DFT results

At the HSE06 level, Zr2RhIrBi2 (I-42d) shows a computed Eg of 1.42 eV.
According to PBEsol, LuUC2 (R-3m) has a density of 12.35 g/cm³ and a D(EF) of 0.67 per eV per atom.
At the r2SCAN+D4 level, h-gallium telluride shows a formation enthalpy of -0.42 eV/atom. In experiments on GaTe (C2/m), the formation enthalpy is -78.8 kJ/mol (298 K, calorimetry).
At the r2SCAN+rVV10 level, HgCdSe2 (P-4m2) shows a bulk modulus of 54 GPa.
At the r2SCAN+rVV10, calibrated level, CsSnH2F3 (C2/m) shows an IS (119Sn) of 1.09 mm/s.
According to r²SCAN, Sr2MnCrO6 (P-1) has a largest atom-resolved magnetic moment of 2.32 Bohr magnetons, a saturation magnetisation μ_0M_s of 0.00 T and an energy of the lowest non-ferromagnetic order relative to the ferromagnetic state of -75 meV per magnetic atom.
According to r2SCAN+rVV10, NaYMgSe3 (R3m) has a net magnetization of 0.00 μ_B/atom.
At the r²SCAN level, G-phase Hf6Ni16Si7 shows a density of 10.10 g/cm³, an E_compound − E_competing phases of -95 meV per atom, a cohesive energy of 5.80 eV/atom and a D(EF) of 0.50 per eV per atom.
At the r2SCAN+rVV10 level, SrPt3P (P4/nmm) shows a solar absorptivity of a planar surface of 45 %, a negative of the ratio of the real to the imaginary part of the permittivity at 633 nm of 0.00 and a reflectivity R(λ = 633 nm) of 56 %.
At the r²SCAN level, Al4PAs3 (R3m) shows a lattice parameter a of 3.977 Å, a lattice constant c of 38.98 Å, a density of 3.393 g/cm³ and an average nearest-neighbor distance of 2.422 Å.
At the PBEsol level, KIn4 (I4/mmm) shows an electron-phonon resistivity at room temperature along the direction of highest conductivity of 15.67 micro-ohm cm, an electrical resistivity anisotropy ratio (max/min) of 3.08, a ρph(77 K) from Ziman's resistivity formula of 4.50 micro-ohm cm, a phonon-limited (1/ρ)(dρ/dT) at room temperature of 0.34 % per K, an electron mean free time in the Drude model at room temperature of 11.0 fs and a PBEsol plasma energy of 4.69 eV.
At the PBEsol level, CaCS3 (R-3c) shows a volume per atom of 22.2 Å^3/atom.
At the the RPA on formation and cohesion (on PBEsol's orbitals) level, BaCu2S2 (I4/mmm) shows a compound formation energy from RPA total energies of -1.13 eV/atom and a RPA cohesive energy of 3.84 eV/atom.
According to r²SCAN, Li2CoCl4 (Cmmm) has a density of 2.68 g/cm³, an E_compound − E_competing phases of 3 meV per atom and a cohesive energy of 3.49 eV/atom.
At the r2SCAN+U, harmonic level, Li4WO5 (P-1) shows a minimum Γ-point optical phonon frequency using r2SCAN with a Hubbard U correction (imaginary modes negative) of 71 1/cm, an ω_max(Γ) (r2SCAN+U, no LO-TO splitting) of 841 1/cm, a r2SCAN+U frequency of the lowest cell-doubling zone-boundary phonon (imaginary modes listed as negative) of 44 1/cm, a frequency of the most unstable phonon mode from r²SCAN+U (negative, or 0 if all modes are stable) of 0 1/cm, a maximum phonon frequency (r2SCAN+U) of 860 1/cm and a r²SCAN+U mean phonon frequency ⟨ω⟩ of 390 1/cm.
According to r²SCAN, MoAl5 (C2/m) has a net magnetization of 0.00 μ_B/atom.
According to r²SCAN, V3CrAl2C2 (P3m1) (spin-unpolarized) has a bulk modulus of 190 GPa.
At the r²SCAN level, Ti2HfC2N (I4mm) (in the unit cell of Ti2VC2N) shows a DOS within ~0.2 eV of EF of 0.224 states/eV per atom, a direction-averaged ωp of 5.527 eV, an intraband plasma energy for polarisation parallel to the basal plane of 5.431 eV, an unscreened plasma frequency along c of 5.713 eV, a direction-averaged resistivity scaling figure of merit (ρ0λ) of 11.62 10⁻¹⁶ Ω m² and a bulk resistivity × MFP, basal plane of 11.88 10⁻¹⁶ Ω m².
At the PBE level, Ti2CN (R-3m) (remark: doubtful: it includes the strain energy of another functional's geometry) shows a formation enthalpy of -1.35 eV/atom.
At the r²SCAN level, TiMo (Cmme) shows a volume per atom of 16.3 Å^3/atom.
According to LDA, B2AlP2Sb (P3m1) has a G_Hill of 77.88 GPa, an E_Hill of 189.7 GPa, an elastic tensor component C11 of 218.0 GPa, an elastic tensor component C12 of 54.77 GPa and an elastic tensor component C13 of 49.07 GPa.
At the HSE06 level, mercurous fluoride (HgF) (I4/mmm) shows a computed Eg of 2.39 eV.
According to r2SCAN with spin-orbit coupling, Sb2SeI (P-3m1) has an E_inv (r2SCAN, negative for inverted bands) of -0.28 eV.
At the PBEsol level, rock-salt HfN (Fm-3m) (+3% biaxial strain in the (001) plane, other dimensions held) shows a bulk resistivity at room temperature of 15.3 micro-ohm cm. Experiment gives unstrained HfN (fcc, Fm-3m) a resistivity of 33 μΩ cm.
At the r²SCAN level, Li3OsAl2 (P4/nmm) shows a density of 4.39 g/cm³, an E_compound − E_competing phases of 51 meV per atom, a cohesive energy of 3.60 eV/atom and a D(EF) of 0.30 per eV per atom.
According to r²SCAN, EuBi2O4I (P4/mmm) has a net magnetization of 0.00 μ_B/atom.
At the HSE06 level, ZnHgSe2 (P-4m2) (remark: doubtful: it includes the strain energy of another functional's geometry) shows a ZnSe–HgSe mixing energy (F-43m endmembers as reference) of 17.55 meV per atom.
According to r2SCAN+rVV10, LiAuO2 (C2/m) (remark: without LO-TO splitting) has a highest optical phonon frequency at Γ of 578 1/cm.
According to PBE+D3(BJ), α-tin (at a pressure of 1.5 GPa) has a DOS within ~0.2 eV of EF of 0.048 states/eV per atom.
According to PBE, Ge3Si (P-4m2) (-3% isotropic strain within the (001) plane) has a volume per atom of 22.1 Å^3/atom.
At the r²SCAN level, Ti3Ni4 (P-6m2) shows a largest atom-resolved magnetic moment of 0.23 Bohr magnetons, a saturation magnetisation μ_0M_s of 0.09 T, a spin polarization ratio at the Fermi energy (absolute value) of 3 % and an energy of the lowest non-ferromagnetic order relative to the ferromagnetic state of 7 meV per magnetic atom.
At the r2SCAN+rVV10 level, CsZnSb2 (I4/mmm) shows a density of 5.44 g/cm³, an E_compound − E_competing phases of 41 meV per atom, a cohesive energy of 2.35 eV/atom and a D(EF) of 0.30 per eV per atom.